DFT results

| formula | symmetry | functional | remark | result |
|---|---|---|---|---|
| Rb2Au3TlSb2 | R-3m | r2SCAN+rVV10 | - | volume of the unit cell (hexagonal axes, 24 atoms) 735.4 Å³; volume per atom 30.64 Å³ |
| Mg3ZnO4 | P2/m | SevenNet-0 (machine-learned potential) | - | cell volume 156.4 Å³; number of atoms in the cell 16 |
| Y2Ru3Si | P63/mmc | r²SCAN | - | cell volume V 209.2 Å³; number of formula units Z 2; volume per atom 17.43 Å³ |
| Sc2Zn3Ge | Pmc21 | r²SCAN | - | unit cell volume 206.6 Å³; number of formula units Z 2; volume per atom 17.22 Å³ |
| LaRhI | P-3m1 | r²SCAN | - | volume of the unit cell (6 atoms) 196.1 Å³ |
| Ce2N2Se | P-3m1 | PET-OMat-S+D3(BJ) (machine-learned potential) | - | cell volume V (5 atoms) 91.34 Å³; volume per atom 18.27 Å³ |
| Y6CrIn2N3 | C2/m | MACE-MPA-0 (machine-learned potential) | - | unit cell volume (Z = 2) 497.7 Å³ |
| RbNa2CuS2 | I4/mmm | GGA-PBEsol | - | unit cell volume 320.4 Å³; number of atoms in the cell 12; volume per atom 26.70 Å³ |
| AgCl3 | R-3m | r²SCAN | - | unit-cell volume (hexagonal axes, 12 atoms) 314.3 Å³ |
| rock-salt ZnO | - | GGA-PBE | - | unit cell volume 79.91 Å³; number of formula units Z 4; volume per atom 9.989 Å³ |
| HfZrGeN | P-6m2 | MACE-MPA-0 (machine-learned potential) | - | unit-cell volume (8 atoms) 125.0 Å³ |
| KHI2 | R-3m | r²SCAN | - | unit-cell volume (hexagonal axes, 12 atoms) 552.3 Å³ |
| Al3B4N7 | R3m | r²SCAN | - | volume of the conventional unit cell (hexagonal axes, 42 atoms) 329.8 Å³ |
| Co2Ni3 | I4/mmm | EAM (force field) | - | conventional cell volume (10 atoms) 118.1 Å³ |
| W2TaSe6 | Cm | r2SCAN+D3(BJ) | - | unit-cell volume 376.5 Å³; number of formula units Z 2 |
| Na14Mn2O9 | P-3 | r²SCAN | - | unit cell volume 351.0 Å³; number of atoms in the cell 25 |
| V3Mn3Pb2 | P-6m2 | GGA-PBEsol | - | cell volume (Z = 1) 118.7 Å³; volume per atom 14.84 Å³ |
| Cd3Zn2S5 | I-4m2 | r²SCAN | - | cell volume 458.2 Å³; number of atoms in the cell 20 |
| Hg2SbF7 | C2/m | r2SCAN+D4 | - | volume of the conventional unit cell (Z = 4) 703.6 Å³ |
| WMo3S8 | P-6m2 | rev-vdW-DF2 | - | conventional cell volume 214.5 Å³; number of formula units Z 1; volume per atom 17.88 Å³ |
| Ti3NP | I4/mcm | r²SCAN | - | unit-cell volume (Z = 4) 261.0 Å³; volume per atom 13.05 Å³ |
| AuAl | P21/m | MACE-MPA-0 (machine-learned potential) | doubtful | volume of the unit cell 140.0 Å³; number of formula units Z 4; volume per atom 17.51 Å³ |
| tetragonal BaO2 | I4/mmm | DFT-LDA | - | unit cell volume (6 atoms) 92.58 Å³ |
| BaPbNb2N2O4 | I4mm | MACE-MPA-0 (machine-learned potential) | doubtful: it relaxed to a cell whose proportions differ from the given one's by over 8% | volume of the unit cell 295.4 Å³; number of atoms in the cell 20 |
| MgZn4S4Se | Imm2 | GGA-PBEsol | - | cell volume V (20 atoms) 409.6 Å³ |
| Mg2AgAuSb2 | P-4m2 | DFT-LDA | - | cell volume 130.7 Å³; number of atoms in the cell 6; volume per atom 21.78 Å³ |
| NaIn4F12 | I4/mmm | r²SCAN | - | unit cell volume 545.7 Å³; number of formula units Z 2 |
| Mg2C | Fm-3m | DFT-LDA | - | volume of the unit cell 154.6 Å³; number of formula units Z 4 |
| CsSrMnCrN4 | P21/m | r²SCAN | - | cell volume (32 atoms) 536.0 Å³; volume per atom 16.75 Å³ |
| Rh2BeH2 | P4/mmm | r²SCAN | - | cell volume (Z = 2) 82.70 Å³ |
| PbLa3W4O14 | C2/m | r2SCAN+U | - | unit-cell volume 602.8 Å³; number of atoms in the cell 44 |
| Mg2InNbO6 | R3 | r2SCAN+rVV10 | - | conventional cell volume (hexagonal axes) 335.4 Å³; number of formula units Z 3 |